PBE+U predicts that K2B2VO6 [R-3m] has a volume of the unit cell (hexagonal axes, 33 atoms) of 404.6 Å³ and a volume per atom of 12.26 Å³. rVV10 predicts that MgSnSe2 [P4/nmm] has a conventional cell volume (Z = 2) of 235.4 Å³ and a volume per atom of 29.42 Å³. HSE06 gives Hf3Ti3Mo2WCu3 [Imm2] a unit cell volume of 390.4 Å³ and a number of atoms in the cell of 24. vdW-DF-cx predicts that CaZnSn [P4/nmm] has a volume of the unit cell of 144.1 Å³ and a number of atoms in the cell of 6. r²SCAN gives ZrTiMn [Imma] a unit cell volume of 219.0 Å³ and a number of formula units Z of 4. MS0 gives BaSWO6 [P3] a volume of the conventional unit cell (Z = 1) of 142.9 Å³. r²SCAN+rVV10 gives BiGeSbO5 [Cc] a volume of the unit cell of 460.8 Å³ and a number of atoms in the cell of 32. PET-MAD-S 1.6 (machine-learned potential) gives MgZnTe2 [R3m] a unit cell volume (hexagonal axes) of 372.3 Å³, a number of formula units Z of 3 and a volume per atom of 31.02 Å³. r²SCAN gives Sr2PtH4 [I4/mmm] a conventional cell volume of 205.3 Å³, a number of atoms in the cell of 14 and a volume per atom of 14.67 Å³. rVV10 gives C7H9NO2Se [P1] a unit cell volume (Z = 2) of 392.4 Å³. HSE06 gives Be2Zn4Se2Te3S [Cm] a cell volume (24 atoms) of 557.4 Å³ and a volume per atom of 23.22 Å³. PBEsol predicts that TiPdSi2 [P2_1/m] has a volume of the conventional unit cell (Z = 2) of 117.9 Å³. PET-OMat-S (machine-learned potential) predicts that MgAgAsO4 [Cmcm] has a cell volume V (Z = 4) of 352.3 Å³. rVV10 predicts that PtSe2 [R-3m] has a volume of the conventional unit cell (hexagonal axes) of 407.0 Å³ and a number of atoms in the cell of 18. HSE06 predicts that InCu2Bi [Pmmn] has a volume of the conventional unit cell of 161.5 Å³, a number of atoms in the cell of 8 and a volume per atom of 20.19 Å³. r²SCAN+U predicts that NiCr3O6 [P2_1] has a conventional cell volume of 404.0 Å³ and a number of atoms in the cell of 40.